Calculated properties

According to r2SCAN meta-GGA, hexagonal Nb₄FeS₈ (space group P6₃/mmc) has a largest magnetic moment from the spin density integrated over an atomic sphere of 3.50 μ_B and an energy of the most stable non-altermagnetic spin configuration with respect to the most stable altermagnetic one of -2.7 meV per magnetic atom. According to r2SCAN meta-GGA, orthorhombic GaPt₅Mn₂ (space group Pbam) has a largest magnetic moment from the spin density integrated over an atomic sphere of 4.09 μ_B and an energy of the most stable non-altermagnetic spin configuration with respect to the most stable altermagnetic one of -21 meV per magnetic atom. At the r2SCAN+U level, monoclinic RbPuS₂O₈ (space group P2/c) shows a largest magnetic moment from the spin density integrated over an atomic sphere of 4.49 μ_B. At the r2SCAN+U level, rhombohedral PdNi₃Ca₃O₈ (space group R3̄m) shows a largest magnetic moment from the spin density integrated over an atomic sphere of 1.71 μ_B. At the r2SCAN+U level, orthorhombic MnCuLa₂Sr₂O₈ (space group Pmmm) shows a largest magnetic moment from the spin density integrated over an atomic sphere of 3.16 μ_B. At the r2SCAN+U level, monoclinic PuFeTlO₆ (space group C2/c) shows a largest magnetic moment from the spin density integrated over an atomic sphere of 3.92 μ_B. According to r2SCAN+rVV10, trigonal ReTlLiBr₆ (space group P3̄1c) has a largest magnetic moment from the spin density integrated over an atomic sphere of 1.95 μ_B. According to r2SCAN+U, monoclinic Pu₂InKCl₈ (space group P2/m) has a largest magnetic moment from the spin density integrated over an atomic sphere of 4.70 μ_B. According to r2SCAN meta-GGA, orthorhombic Al₄NiFeY₂ (space group Amm2) has a largest magnetic moment from the spin density integrated over an atomic sphere of 2.14 μ_B. According to r2SCAN meta-GGA, orthorhombic Pd₄NiMn₃ (space group Fmmm) has a largest magnetic moment from the spin density integrated over an atomic sphere of 4.13 μ_B. At the r2SCAN meta-GGA level, orthorhombic ScPd₃O₆ (space group Cmmm) shows a largest magnetic moment from the spin density integrated over an atomic sphere of 0.22 μ_B, an average spin splitting in the highest 1 eV of occupied states of 0.056 eV, an avg. spin splitting (CBM to CBM + 1 eV) of 0.076 eV and a maximum current spin polarization of 63 %. According to r2SCAN meta-GGA, tetragonal ScCuLi₂O₄ (space group I4̄m2) has a largest magnetic moment from the spin density integrated over an atomic sphere of 0.71 μ_B. According to r2SCAN meta-GGA, monoclinic Ga₂IrSc₈ (space group C2/m) has a largest magnetic moment from the spin density integrated over an atomic sphere of 0.46 μ_B. According to r2SCAN meta-GGA, hexagonal InLa₂ (space group P6̄m2) has a largest magnetic moment from the spin density integrated over an atomic sphere of 0.34 μ_B. According to r2SCAN+U, rhombohedral ScFeF₆ (space group R3̄) has a largest magnetic moment from the spin density integrated over an atomic sphere of 4.12 μ_B. At the r2SCAN meta-GGA level, hexagonal Hg₃Gd (space group P6₃/mmc) shows a largest magnetic moment from the spin density integrated over an atomic sphere of 7.20 μ_B. At the r2SCAN+rVV10 level, monoclinic PdMgKCl₆ (space group C2) shows a largest magnetic moment from the spin density integrated over an atomic sphere of 0.54 μ_B. At the r2SCAN meta-GGA level, monoclinic AuPdF₄ (space group C2/c) shows a largest magnetic moment from the spin density integrated over an atomic sphere of 0.83 μ_B.